r²SCAN with HSE06 band edges run on MgBa3Sb2O9 (P63/mmc), point defect Li_Mg (remark: further charges may be stable) finished: number of unpaired spins in charge state 0 = 1, number of unpaired spins in charge state -1 = 0.00
r²SCAN run on RuSrO3 (R-3c) finished: formation energy per atom = -2.05 eV per atom
r²SCAN+rVV10 run on CsIn3Cl8 (P-3m1) finished: energy above the convex hull = 122 meV per atom, atomisation energy per atom = 3.05 eV per atom, density ρ = 2.56 g/cc
r²SCAN run on IrRuS4 (P21/c) finished: volume = 15.2 Å3/atom
linear response in r²SCAN run on SnPd2Dy (Fm-3m) finished: electron-phonon mass enhancement parameter λ = 1.54
r²SCAN+rVV10 run on Ba3As2O8(0001) (R-3m)/SnO2(101) (P42/mnm) junction, lattice match 2 finished: W_sep = 0.477 J/m^2, shortest nearest-neighbour distance across the interface = 2.92 angstrom, interface dipole (ID) = -0.957 eV
r²SCAN+rVV10 run on Ba5CaTe6 (C2/m) finished: ⟨q_Bader⟩(Ba) = 1.41 e, ⟨q_Bader⟩(Ca) = 1.51 e, ⟨q_Bader⟩(Te) = -1.42 e
r²SCAN run on CaIrAl5 (P4/mmm) finished: mean Bader basin volume V_Bader of Ca = 12.5 Å^3, mean Bader basin volume V_Bader of Ir = 42.2 Å^3, mean Bader basin volume V_Bader of Al = 14.5 Å^3
r²SCAN run on V2MoPt8 (C2/m) finished: formation energy per atom = -0.44 eV per atom
HSE06 run on Al6Ba2O11 (Pnnm) finished: computed E_gap = 5.97 eV
a dielectric-dependent hybrid with spin–orbit coupling run on junction between KNbO3 and LaGa0.25Sc0.75O3 on PrScO3(001) (remark: this method failed a lab check: barrier for electrons) finished: conduction band offset ΔE_c (positive if lower in KNbO3) = 3.309 eV
HSE06 run on Mo2IrNi (Pmm2) finished: lowest zone-center optical phonon frequency (negative if imaginary) = 89.44 cm⁻¹